DFT results

## Sr2LuIn (Fm-3m, cubic)
PET-OMat-S (machine-learned potential) results
volume of the conventional unit cell (16 atoms): 571.7 Å³

## FeCoPt2 (Pmmm)
EAM (force field) results
unit cell volume (4 atoms): 51.38 Å³
volume per atom: 12.85 Å³

## InTaI6 (R-3, rhombohedral)
r²SCAN results
cell volume V (hexagonal axes): 1007 Å³
number of atoms in the cell: 24
volume per atom: 41.97 Å³

## Zn4Se3S (I-42m)
r2SCAN+rVV10 results
cell volume: 345.8 Å³
number of formula units Z: 2

## Cd4Ca4As3PCl4 (P-6m2, hexagonal)
PET-OMAD-S (machine-learned potential) results
cell volume: 438.9 Å³
number of formula units Z: 1

## CoMn2F6 (C2/m, monoclinic)
PBE+U results
unit cell volume (Z = 2): 254.3 Å³
volume per atom: 14.13 Å³

## ZnInGeN3 (Pna21)
r²SCAN results
cell volume (Z = 4): 303.4 Å³

## Hf2ZrTiN4 (P2/m, monoclinic)
PET-OMat-S (machine-learned potential) results
cell volume V: 90.84 Å³
number of formula units Z: 1